Calculations on NiPt3 [Imm2, #44] with DFT (r2SCAN) yield a field gradient Vzz (Ni) of 1.02 ×10²¹ V/m², a field gradient's asymmetry (Ni) of 0.27, a quadrupole coupling size (Ni) of 4.00 MHz and a highest NQR line (Ni) of 2.02 MHz.

Calculations on La5RuSi2 [Pbam] with DFT (r2SCAN) yield a field gradient Vzz (Ru) of 13.1 ×10²¹ V/m², a field gradient's asymmetry (Ru) of 0.71, a quadrupole coupling size (Ru) of 146 MHz, a highest NQR line (Ru) of 40.5 MHz, a field gradient Vzz (Si) of 1.19 ×10²¹ V/m² and a field gradient's asymmetry (Si) of 0.04.

Calculations on C6H8N2NiO4S [Cmcm, #63] with r2SCAN+rVV10 yield a field gradient Vzz (N) of -5.51 ×10²¹ V/m², a field gradient's asymmetry (N) of 0.44, a quadrupole coupling size (N) of 2.72 MHz, a highest NQR line (N) of 2.34 MHz, a field gradient Vzz (Ni) of 1.62 ×10²¹ V/m² and a field gradient's asymmetry (Ni) of 0.57.

Calculations on Zr6CBi [R-3, #148] with DFT (r2SCAN) yield a field gradient Vzz (Bi) of 16.5 ×10²¹ V/m², a field gradient's asymmetry (Bi) of 0.00, a quadrupole coupling size (Bi) of 169 MHz and a highest NQR line (Bi) of 28.1 MHz.

With DFT (r2SCAN), we obtain for Pd8Ge2Te [C2/m, #12] a field gradient Vzz (Ge) of -2.47 ×10²¹ V/m², a field gradient's asymmetry (Ge) of 0.42, a quadrupole coupling size (Ge) of 11.7 MHz, a highest NQR line (Ge) of 1.92 MHz, a field gradient Vzz (Te) of 6.13 ×10²¹ V/m² and a field gradient's asymmetry (Te) of 0.20.

Calculations on Mg3Ag3In2 [Pmmn, #59] with DFT (r2SCAN) yield a field gradient Vzz (In) of -3.26 ×10²¹ V/m², a field gradient's asymmetry (In) of 0.60, a quadrupole coupling size (In) of 60.8 MHz and a highest NQR line (In) of 9.84 MHz.

With DFT (r2SCAN), we obtain for Ca3AgAl8 [R3m, #160] a field gradient Vzz (Ag) of -0.79 ×10²¹ V/m² and a field gradient's asymmetry (Ag) of 0.00.

Calculations on Zr4TiCo [P4/mcc, #124] with DFT (r2SCAN) yield a field gradient Vzz (Zr) of 8.11 ×10²¹ V/m², a field gradient's asymmetry (Zr) of 0.20, a quadrupole coupling size (Zr) of 34.5 MHz, a highest NQR line (Zr) of 10.3 MHz, a field gradient Vzz (Ti) of -4.39 ×10²¹ V/m² and a field gradient's asymmetry (Ti) of 0.00.